First-principles data

## Hf2CaTeO8 in Cmmm
r²SCAN results
hole mass (along a): 2.0 m_e
hole mass (along c): 2.4 m_e
hole mass (along b): 2.8 m_e

## KTl2Co2F7 in C2
r2SCAN+U shifted to the HSE06 gap results
refractive index at long wavelengths: 1.75
electronic permittivity: 3.07
refractive index at 589 nm: 1.79
birefringence at long wavelengths: 0.031
birefringence at 589 nm: 0.037
Abbe number: 30